Ga1 Nb1 Zr2 in P4/mmm, #123 by r²SCAN => shortest Zr–Ga distance 2.96 Å, shortest Zr–Nb distance 2.96 Å
ZnInGaO4 (indium gallium zinc oxide) in R3m, #160, S dopant on an O site (S_O), 3a site at (0, 0, 0.36) by r2SCAN with HSE06 band edges (remark: further charges may be stable) => trap level Et − Ev (+/0) 0.95 eV, trap depth Ec − Et (+/0) 2.06 eV
Ru2Co3Ni in P3m1, (11-20) surface, 5.2 Å film by r²SCAN => density of states within about 0.2 eV of the Fermi energy 1.126 states/eV per atom, electron spin polarization in an energy window around EF -26.54 %, highest spin moment of any atom 2.063 Bohr magnetons
(332) Pt1 Zr2 surface in I4/mcm, #140 by r²SCAN => WF 3.92 eV
beta-platinum(IV) oxide in Pnnm, #58 by r2SCAN shifted to the HSE06 gap => theoretical onset–gap separation (E_onset − E_gap) 0.14 eV, optical absorption edge at 10 μm⁻¹ (direct transitions only) 2.24 eV, direct optical absorption coefficient α at λ = 589 nm 0.00 per μm, η_max of an ideal 0.5 μm thick solar cell (direct transitions only) 17.4 %
Ti6VRh5 in Cmmm by r²SCAN => unscreened Drude plasma energy 3.73 eV, minimum unscreened plasma energy over polarizations 3.11 eV, lowest plasmon energy ħω_pl 10.43 eV, localized surface plasmon resonance quality factor −ε1/ε2 at 633 nm 0.30, total solar absorptance of an opaque surface 39 %, visible light transmittance of a 10 nm film 22 %
Mo2 Pt1 Rh1 in P4/mmm, #123 by optB88-vdW => E_f -0.26 eV per atom
Ni1 V5 in Cmmm, #65, pressure: 6 GPa by HISS => theoretical E_gap 0.00 eV
Mg1 S4 Sb2 in Pbam, #55 by r2SCAN+rVV10 => atomic volume 26.8 Å3/atom
Ge10 Rh4 Tm5 in P4/mbm, #127 by r²SCAN => atomic volume 18.5 Å3/atom
I6 Mn1 Na2 Rb1 in P1, #1 by r2SCAN+U+rVV10 => net magnetization 0.40 Bohr magnetons per atom
Cu4 Ge4 Nd3 in Immm, #71 by r²SCAN => compression modulus 98 GPa
Mg2TeSe in I-42d by r2SCAN+rVV10 => atomic volume 29.5 Å3/atom
Co2 La9 Mg3 in P-3m1, #164 by r²SCAN => mean Bader basin volume V_Bader of La 32.6 Å3, mean Bader basin volume V_Bader of Mg 39.8 Å3, mean Bader basin volume V_Bader of Co 22.2 Å3
F5 Ru1 Tl1 in C2/c, #15 by r2SCAN shifted to the HSE06 gap => nb(589 nm) 1.86, refractive index n for 589 nm light polarised nearly normal to the b–c plane 1.89, RI at 589 nm (3° from the c axis) 2.04
Ga3 Rh1 Sr4 in Pmm2, #25 by r²SCAN => ε2 at 0.5 eV excluding the intraband (Drude) term 37, ε2 at 0.75 eV excluding the intraband (Drude) term 34, ε2 at 1 eV excluding the intraband (Drude) term 29, ε2 at 1.25 eV excluding the intraband (Drude) term 15, ε2 at 1.5 eV excluding the intraband (Drude) term 17, ε2 at 2 eV excluding the intraband (Drude) term 13